Calculated properties

According to r2SCAN meta-GGA, YAu2In3 [Pmc2_1, no. 26] has an electrons per atom (filled shells, In 5p) of 2.2 and a band centre from the Fermi level (filled shells, In 5p) of -3.52 eV. At the r2SCAN+U level, SrZnFe(PO4)2 [P-1] shows an electron mass (at 18° from a) of 0.74 m_e, an electron mass (at 10° from [01−1]) of 0.90 m_e and an electron mass (at 15° from [111]) of 1.0 m_e. According to r2SCAN meta-GGA, barium aluminum silicate (10-10) [P-3, no. 147] (a half-occupied layer of BaO2 termination above AlSiO, from the bulk band edges) has a surface ionization energy of 7.88 eV. At the r2SCAN meta-GGA level, La2Pd3AlSn4 [P-4m2, no. 115] shows a formation energy of -0.79 eV/atom. According to r2SCAN meta-GGA, LiAlSi2O6 [P2_1/c, no. 14] has a calculated least direct gap of 6.50 eV. At the r2SCAN+rVV10 level, CsYMgCl6 [P312] shows an energy above hull of 40 meV/atom, a cohesive energy of 4.13 eV/atom and a density of 2.57 g/cm³. According to r2SCAN meta-GGA, Y3Pt (100) [Pnma, no. 62] (Y termination above Pt) has a tensile surface stress averaged over directions of 1.1 N/m. At the HSE06 hybrid DFT level, a random alloy of As2S2.625O0.375 [P2_1/c, no. 14] shows a calculated band gap of 2.92 eV. According to r2SCAN meta-GGA, ordered Ga0.5Al1.5O3 [R-3, no. 148] has an electron Frohlich coupling of 1.59, an electron polaron binding of 159 meV, an electron polaron mass of 0.53 m_e, a hole Frohlich coupling of 5.00, a hole polaron binding of 530 meV and a mean longitudinal polar phonon of 98 meV. At the r2SCAN meta-GGA level, La4AcN5 [Immm, no. 71] shows a states at Fermi level with spin-orbit coupling of 0.03 per eV per atom. According to DFT-LDA, Na2MgBr2Cl2 [I4/mmm, no. 139] has a volume of 24.2 Å³/atom. According to r2SCAN+U, gadolinium chromate(V) [I4_122, no. 98] has a mean phonon frequency (Gd) of 131 cm-1, a mean phonon frequency (Cr) of 401 cm-1 and a mean phonon frequency (O) of 415 cm-1. At the r2SCAN meta-GGA level, InAl2N2As [P3m1, no. 156] shows a density of states within about 0.4 eV of the Fermi level of 0.175 states/eV per atom. At the r2SCAN+rVV10 level, Fd-3m LuIr2(110) on P63mc AlN(11-20) (remark: this method failed a lab check: work of separation) shows a work of separation of 2.57 J/m². At the G0W0 from r2SCAN, with spin-orbit coupling where it matters, at 300 K level, Li2HgSnSe4 [I-42m] shows a density-of-states mass of the holes by G0W0 of 0.90 mₑ. At the PET-OMat-S (machine-learned potential) level, iron replacing manganese in TiVCrMn [P4mm, no. 99] (sublattice concentration 1/8) shows a substitution energy of -0.14 eV. According to r2SCAN shifted to the HSE06 gap, Eu6NpO12 [R-3, no. 148] has a refractive index at long wavelengths of 2.11, an electronic permittivity of 4.45, a refractive index at 589 nm of 2.20, a birefringence at long wavelengths of 0.086, a birefringence at 589 nm of 0.088 and a Abbe number of 14. At the r2SCAN with HSE06 band edges level, a gallium self-interstitial in Na8Ga2O7 [P2_1/c, no. 14] shows a unpaired electrons (charge +3) of 0.00, a unpaired electrons (charge +2) of 1 and a unpaired electrons (charge +1) of 0.00. According to r2SCAN+rVV10 with HSE06 band edges, the oxygen vacancy in Ca4Bi2O [I4/mmm, no. 139] (under the most favorable growth conditions for the defect) (remark: further charges may be stable) has a formation energy with Fermi level at valence band top (charge +2) of -0.35 eV, a formation energy with Fermi level at valence band top (charge +1) of -0.67 eV and a formation energy with Fermi level at valence band top (charge 0) of 0.12 eV. According to r2SCAN meta-GGA, KBrF [I4/mmm] has a formation energy of -2.04 eV/atom. According to r2SCAN+rVV10, In2V2Te5 [Cmcm, no. 63] has a formation energy of -0.44 eV/atom. At the r2SCAN+rVV10 and r2SCAN level, molybdenum dioxydibromide [Cc, no. 9] shows a strongest infrared line of 718 cm-1, a strongest infrared line's intensity of 1839 km/mol, a total infrared intensity of 4390 km/mol and a highest polar longitudinal frequency of 944 cm-1. According to r2SCAN+U, Cu2NiF6 [C2/m, no. 12] has a calculated least direct gap of 1.10 eV. At the HSE06 hybrid DFT level, Y6C2NO3 [C2/m, no. 12] shows a volume of 14.8 Å³/atom.